Computed values

Q: What does HSE06 give for N vacancy in ScGa3N4 (Cm) (site 2a at 0.06 0 0.71) (remark: further charges may be stable)?
A: The (3+/2+) level relative to the valence band maximum is 0.69 eV, the (3+/2+) level's depth below the conduction band minimum is 2.70 eV, the (2+/+) level relative to the valence band maximum is 0.93 eV, the (2+/+) level's depth below the conduction band minimum is 2.46 eV, the (+/0) level relative to the valence band maximum is 2.83 eV and the (+/0) level's depth below the conduction band minimum is 0.56 eV.

Task: estimate the HSE06 result for Ca on Ga's site in beta-Ga2O3 (C2/m).
Answer: (+/0) level relative to the valence band maximum 0.45 eV, (+/0) level's depth below the conduction band minimum 3.74 eV, (0/−) level relative to the valence band maximum 0.77 eV and (0/−) level's depth below the conduction band minimum 3.42 eV

Q: What does r2SCAN with HSE06 band edges give for the Si_Ga defect in RuGa3 (#136) (crystallographic position 8j, x/a = 0.35, y/b = 0.35, z/c = 0.27) (remark: further charges may be stable)?
A: The (+/0) level relative to the valence band maximum is 0.79 eV and the (+/0) level's depth below the conduction band minimum is 0.01 eV.

Q: What does r2SCAN+rVV10 with HSE06 band edges give for the Si_V defect in alpha-V2O5?
A: The (0/−) level relative to the valence band maximum is 1.94 eV and the (0/−) level's depth below the conduction band minimum is 1.32 eV.

Q: What does DD-RSH-CAM give for F on Se's site in Cu2CdSiTe2Se2 (Fmm2)?
A: The (+/0) level relative to the valence band maximum is 1.44 eV and the (+/0) level's depth below the conduction band minimum is 0.01 eV.

Task: estimate the HSE06 result for the Y_In defect in O0.5714In0.1429Ga0.1429Zn0.1429 glass (mean value for the sites sampled) (remark: this method failed its lab check; a learned potential made the glass).
Answer: (+/0) level relative to the valence band maximum 0.54 eV and (+/0) level's depth below the conduction band minimum 2.15 eV

Task: estimate the r2SCAN with HSE06 band edges result for the Hf_Y defect in SrYF5 (#15).
Answer: (+/0) level relative to the valence band maximum 7.83 eV, (+/0) level's depth below the conduction band minimum 1.66 eV, (0/−) level relative to the valence band maximum 9.12 eV and (0/−) level's depth below the conduction band minimum 0.36 eV

Task: estimate the DD-RSH-CAM result for the Zr_Sc defect in YSc3O6 (#206).
Answer: (+/−) level relative to the valence band maximum 6.10 eV and (+/−) level's depth below the conduction band minimum 0.97 eV